## Mg3ZnAl3 (10-11) [P6_3/m], 7.7 Å film
HSE06 hybrid DFT results
remark: doubtful: it includes the strain energy of another functional's geometry
surface energy γ: 0.86 J/m2

## Ni2O(SO4) [I41/amd], (111) surface
r²SCAN+U results
remark: may be polar
surface energy γ: 0.99 J/m2